FeRh₄AgGa₂ (P4/mmm, No. 123) by r²SCAN → interband part of Im ε(ω) at a photon energy of 3 eV 16, interband part of Im ε(ω) at a photon energy of 5 eV 7.0
SrRuZn₃ (Pm3̄m, No. 221) by r²SCAN → interband part of Im ε(ω) at a photon energy of 3 eV 4.3, interband part of Im ε(ω) at a photon energy of 5 eV 8.2
Mg3NiPt2 (Cmmm) by r²SCAN → interband part of Im ε(ω) at a photon energy of 3 eV 9.1, interband part of Im ε(ω) at a photon energy of 5 eV 5.1
PtCu₅Ga₂ (Pbam, No. 55) by r²SCAN → interband part of Im ε(ω) at a photon energy of 3 eV 9.3, interband part of Im ε(ω) at a photon energy of 5 eV 7.4
Y₃Ni₄ (Immm, No. 71) by r²SCAN → interband part of Im ε(ω) at a photon energy of 3 eV 12, interband part of Im ε(ω) at a photon energy of 5 eV 4.9
YMg₄Zn (Pmma, No. 51) by r²SCAN → interband part of Im ε(ω) at a photon energy of 3 eV 8.1, interband part of Im ε(ω) at a photon energy of 5 eV 3.1
Hf₃Al (P6₃/mmc, No. 194) by r²SCAN → interband part of Im ε(ω) at a photon energy of 0.5 eV 82, interband part of Im ε(ω) at a photon energy of 0.75 eV 50, interband part of Im ε(ω) at a photon energy of 1 eV 43, interband part of Im ε(ω) at a photon energy of 1.25 eV 36, interband part of Im ε(ω) at a photon energy of 1.5 eV 32, interband part of Im ε(ω) at a photon energy of 2 eV 18
TiMoGa₆ (P4/mmm, No. 123) by r²SCAN → interband part of Im ε(ω) at a photon energy of 0.5 eV 7.1, interband part of Im ε(ω) at a photon energy of 0.75 eV 19, interband part of Im ε(ω) at a photon energy of 1 eV 18, interband part of Im ε(ω) at a photon energy of 1.25 eV 20, interband part of Im ε(ω) at a photon energy of 1.5 eV 27, interband part of Im ε(ω) at a photon energy of 2 eV 23
Sc₅Mg₂Pd₂Ag (P4/mbm, No. 127) by r²SCAN → interband part of Im ε(ω) at a photon energy of 3 eV 7.5, interband part of Im ε(ω) at a photon energy of 5 eV 9.5
Zr₂Cu₂Al₃ (Cmcm, No. 63) by r²SCAN → interband part of Im ε(ω) at a photon energy of 0.5 eV 46, interband part of Im ε(ω) at a photon energy of 0.75 eV 47, interband part of Im ε(ω) at a photon energy of 1 eV 39, interband part of Im ε(ω) at a photon energy of 1.25 eV 33, interband part of Im ε(ω) at a photon energy of 1.5 eV 30, interband part of Im ε(ω) at a photon energy of 2 eV 16
Ba2Mg3In4Ga (P-4m2) by r²SCAN → interband part of Im ε(ω) at a photon energy of 3 eV 12, interband part of Im ε(ω) at a photon energy of 5 eV 3.6
LaPd₃Au₂ (P6/mmm, No. 191) by r²SCAN → interband part of Im ε(ω) at a photon energy of 3 eV 10, interband part of Im ε(ω) at a photon energy of 5 eV 6.1
LiSrGa (I4/mmm) by r²SCAN → interband part of Im ε(ω) at a photon energy of 0.5 eV 9.7, interband part of Im ε(ω) at a photon energy of 0.75 eV 4.7, interband part of Im ε(ω) at a photon energy of 1 eV 7.1, interband part of Im ε(ω) at a photon energy of 1.25 eV 22, interband part of Im ε(ω) at a photon energy of 1.5 eV 27, interband part of Im ε(ω) at a photon energy of 2 eV 17
Ti₅SiSb₃ (P6₃/mcm, No. 193) by r²SCAN → interband part of Im ε(ω) at a photon energy of 3 eV 13, interband part of Im ε(ω) at a photon energy of 5 eV 11
YIrSn₃ (I4mm, No. 107) by r²SCAN → interband part of Im ε(ω) at a photon energy of 3 eV 17, interband part of Im ε(ω) at a photon energy of 5 eV 8.8
YAl₁₁ (I4₁/amd, No. 141) by r²SCAN → interband part of Im ε(ω) at a photon energy of 0.5 eV 265, interband part of Im ε(ω) at a photon energy of 0.75 eV 163, interband part of Im ε(ω) at a photon energy of 1 eV 109, interband part of Im ε(ω) at a photon energy of 1.25 eV 74, interband part of Im ε(ω) at a photon energy of 1.5 eV 50, interband part of Im ε(ω) at a photon energy of 2 eV 25
LaIr₂GaSi (P4/nmm, No. 129) by r²SCAN → interband part of Im ε(ω) at a photon energy of 0.5 eV 28, interband part of Im ε(ω) at a photon energy of 0.75 eV 25, interband part of Im ε(ω) at a photon energy of 1 eV 24, interband part of Im ε(ω) at a photon energy of 1.25 eV 18, interband part of Im ε(ω) at a photon energy of 1.5 eV 22, interband part of Im ε(ω) at a photon energy of 2 eV 15
Cu₂Au₅Zn₅ (C2/m, No. 12) by r²SCAN → interband part of Im ε(ω) at a photon energy of 3 eV 8.8, interband part of Im ε(ω) at a photon energy of 5 eV 4.9
La₃Ni₂Zn₂Si₄ (Immm, No. 71) by r²SCAN → interband part of Im ε(ω) at a photon energy of 3 eV 11, interband part of Im ε(ω) at a photon energy of 5 eV 8.4
Te (Pnnm) by r2SCAN+rVV10 → interband part of Im ε(ω) at a photon energy of 3 eV 9.2, interband part of Im ε(ω) at a photon energy of 5 eV 5.1
YScIn₂ (P4/mmm, No. 123) by r²SCAN → interband part of Im ε(ω) at a photon energy of 0.5 eV 36, interband part of Im ε(ω) at a photon energy of 0.75 eV 32, interband part of Im ε(ω) at a photon energy of 1 eV 27, interband part of Im ε(ω) at a photon energy of 1.25 eV 17, interband part of Im ε(ω) at a photon energy of 1.5 eV 17, interband part of Im ε(ω) at a photon energy of 2 eV 18
FePt2Cu (R-3m) by r²SCAN → interband part of Im ε(ω) at a photon energy of 3 eV 14, interband part of Im ε(ω) at a photon energy of 5 eV 5.8
Ti2VMo (Fm-3m) by r²SCAN → interband part of Im ε(ω) at a photon energy of 0.5 eV 66, interband part of Im ε(ω) at a photon energy of 0.75 eV 35, interband part of Im ε(ω) at a photon energy of 1 eV 41, interband part of Im ε(ω) at a photon energy of 1.25 eV 31, interband part of Im ε(ω) at a photon energy of 1.5 eV 27, interband part of Im ε(ω) at a photon energy of 2 eV 20
LaPd₂SnBi (P4/nmm, No. 129) by r²SCAN → interband part of Im ε(ω) at a photon energy of 0.5 eV 41, interband part of Im ε(ω) at a photon energy of 0.75 eV 34, interband part of Im ε(ω) at a photon energy of 1 eV 20, interband part of Im ε(ω) at a photon energy of 1.25 eV 15, interband part of Im ε(ω) at a photon energy of 1.5 eV 14, interband part of Im ε(ω) at a photon energy of 2 eV 15
NpAm₂O₆ (P3̄m1, No. 164) by r2SCAN+U → interband part of Im ε(ω) at a photon energy of 0.5 eV 14, interband part of Im ε(ω) at a photon energy of 0.75 eV 7.4, interband part of Im ε(ω) at a photon energy of 1 eV 3.8, interband part of Im ε(ω) at a photon energy of 1.25 eV 3.1, interband part of Im ε(ω) at a photon energy of 1.5 eV 3.1, interband part of Im ε(ω) at a photon energy of 2 eV 1.5
Sr₂Pd₄Al₃ (Cmce, No. 64) by r²SCAN → interband part of Im ε(ω) at a photon energy of 0.5 eV 99, interband part of Im ε(ω) at a photon energy of 0.75 eV 62, interband part of Im ε(ω) at a photon energy of 1 eV 33, interband part of Im ε(ω) at a photon energy of 1.25 eV 23, interband part of Im ε(ω) at a photon energy of 1.5 eV 19, interband part of Im ε(ω) at a photon energy of 2 eV 12
NdMgGa (P6̄2m, No. 189) by r²SCAN → interband part of Im ε(ω) at a photon energy of 3 eV 12, interband part of Im ε(ω) at a photon energy of 5 eV 6.8
ordered Ba₀.₂Ca₀.₈Zn (P4/mmm, No. 123) by r²SCAN → interband part of Im ε(ω) at a photon energy of 0.5 eV 96, interband part of Im ε(ω) at a photon energy of 0.75 eV 37, interband part of Im ε(ω) at a photon energy of 1 eV 18, interband part of Im ε(ω) at a photon energy of 1.25 eV 9.9, interband part of Im ε(ω) at a photon energy of 1.5 eV 8.0, interband part of Im ε(ω) at a photon energy of 2 eV 9.5
Sr₂La₄As₃O₂ (I4/mmm, No. 139) by r2SCAN+rVV10 → interband part of Im ε(ω) at a photon energy of 0.5 eV 16, interband part of Im ε(ω) at a photon energy of 0.75 eV 13, interband part of Im ε(ω) at a photon energy of 1 eV 11, interband part of Im ε(ω) at a photon energy of 1.25 eV 5.8, interband part of Im ε(ω) at a photon energy of 1.5 eV 5.3, interband part of Im ε(ω) at a photon energy of 2 eV 4.7
MgZrNiCu (F4̄3m, No. 216) by r²SCAN → interband part of Im ε(ω) at a photon energy of 3 eV 13, interband part of Im ε(ω) at a photon energy of 5 eV 6.5
Pd₂Pt₈Sb (C2/m, No. 12) by r²SCAN → interband part of Im ε(ω) at a photon energy of 0.5 eV 158, interband part of Im ε(ω) at a photon energy of 0.75 eV 94, interband part of Im ε(ω) at a photon energy of 1 eV 69, interband part of Im ε(ω) at a photon energy of 1.25 eV 46, interband part of Im ε(ω) at a photon energy of 1.5 eV 37, interband part of Im ε(ω) at a photon energy of 2 eV 24
Ca₆Mg₅Zn (Cmmm, No. 65) by r²SCAN → interband part of Im ε(ω) at a photon energy of 3 eV 5.2, interband part of Im ε(ω) at a photon energy of 5 eV 1.8